## Pd6Au5Bi (space group No. 71)
DFT (r2SCAN) results
unscreened plasma energy of the conduction electrons: 4.59 eV
minimum Drude plasma frequency over polarization directions: 4.05 eV
quasi-static Q_LSPR (−ε1/ε2) at 633 nm: 0.46
percentage of solar radiation absorbed by an opaque slab: 35 %
T_lum (film thickness 10 nm): 26 %
hyperbolic window width: 0.00 eV

## Ba2Pt4Ga3Ge (space group No. 115)
DFT (r2SCAN) results
barium 5d density of states at the Fermi energy per eV per barium atom: 0.50
platinum 5d density of states at the Fermi energy per eV per platinum atom: 0.34
gallium 4s density of states at the Fermi energy per eV per gallium atom: 0.088
gallium 4p density of states at the Fermi energy per eV per gallium atom: 0.46
germanium 4s density of states at the Fermi energy per eV per germanium atom: 0.027
germanium 4p density of states at the Fermi energy per eV per germanium atom: 0.77

## Y2Au4ZnIn (space group No. 123)
DFT (r2SCAN) results
electron occupation of the 5s subshell per indium atom: 1.3
normalized first moment of the occupied In 5s projected density of states about EF: -5.91 eV
electron occupation of the 5p subshell per indium atom: 2.5
normalized first moment of the occupied In 5p projected density of states about EF: -3.12 eV

## MnRh5Co2 (space group No. 139)
MACE-MPA-0 (machine-learned potential) results
second-order elastic constant C44: 148.3 GPa
VRH Poisson's ratio: 0.273
aggregate compressional wave velocity VP: 5.867 km s⁻¹
speed of sound (shear waves, polycrystal): 3.279 km s⁻¹
Debye temperature (elastic): 456.9 K

## CaGa2Cl8 (space group No. 12)
r2SCAN+rVV10 results
hole effective mass along b: 3.3 m_0
hole effective mass along the a axis: 8.4 m_0
mh* (⊥ ab plane): 14 m_0

## La3Ir2Cu2Si4 (space group No. 71)
DFT (r2SCAN) results
ρλ along the worst axis: 20.1 ×10⁻¹⁶ Ω m²

## In4Se3S (space group R3m)
r2SCAN+D3(BJ) results
lowest optical-branch frequency at the BZ center (negative for an imaginary mode): 18.46 1/cm

## SrCu3O4 (space group Cmmm)
DFT-PBEsol results
lowest optical-branch frequency at the BZ center (negative for an imaginary mode): 121.9 1/cm

## Ta8Nb3 (space group No. 12)
DFT (r2SCAN) results
N(E) within ~0.4 eV of EF: 1.293 states/eV per atom

## ZnAl2Te2Se2 (space group No. 1)
r2SCAN+rVV10 and r2SCAN results
remark: signs depend on the cell's orientation
piezoelectric stress constant (e31): 0.00 C/m2
piezoelectric stress constant (e32): 0.01 C/m2
piezoelectric stress constant (e33): 0.00 C/m2
piezoelectric stress constant (e34): -0.01 C/m2
piezoelectric stress constant (e35): -0.03 C/m2
piezoelectric stress constant (e36): 0.09 C/m2

## SnONH (space group Pnma), (110) surface
r2SCAN+rVV10 results
specific surface energy: 1.12 J m-2

## La3InO6 (space group No. 148)
DD-r2SCANH with spin-orbit coupling results
computed band gap: 5.96 eV

## hexagonal TlInS2 (10-10)/orthorhombic antiperovskite Ba3GeO (010) heterojunction
r2SCAN+rVV10 with HSE06 band edges results
valence band lineup (TlInS2 measured from Ba3GeO): -0.98 eV
conduction band lineup (TlInS2 measured from Ba3GeO): -0.78 eV

## hcp Ru (space group No. 194)
DFT (r2SCAN) results
unscreened plasma energy of the conduction electrons: 8.99 eV
minimum Drude plasma frequency over polarization directions: 8.63 eV
lowest volume plasmon energy Ep: 10.46 eV
percentage of solar radiation absorbed by an opaque slab: 28 %
T_lum (film thickness 10 nm): 5 %
hyperbolic window width: 0.00 eV

## Ba2Cu3As4 (space group Ibam)
DFT (r2SCAN) results
unscreened plasma energy of the conduction electrons: 2.64 eV
minimum Drude plasma frequency over polarization directions: 2.20 eV
lowest volume plasmon energy Ep: 12.82 eV
percentage of solar radiation absorbed by an opaque slab: 60 %
T_lum (film thickness 10 nm): 30 %
hyperbolic window width: 0.00 eV

## Bi3SbTe6 (space group No. 166), at 300 K
r2SCAN+rVV10 results
lattice thermal conductivity (κl) along [100]: 1.6 W/(m·K)
lattice thermal conductivity along [010]: 1.6 W/(m·K)
κph ∥ c: 0.59 W/(m·K)
measured: Bi1.5Sb0.5Te3 (alloy, R-3m): thermal conductivity 0.79 W/(m K) (single crystal, in the basal plane, 298 K, lattice part, p-type)